Calculated properties

Calculations on MnSc7Br12 [R-3] with r2SCAN+rVV10 yield a formation energy of -1.60 eV per atom.
With r²SCAN, we obtain for CuCsSe [P6<sub>3</sub>/mmc] a formation energy of -0.78 eV per atom.
Calculations on NiPdScZn [F-43m] with r2SCAN-L yield a formation energy of -0.55 eV per atom.
With r²SCAN, we obtain for Nb4Au2CN [P-3m1] a formation energy of -0.58 eV per atom.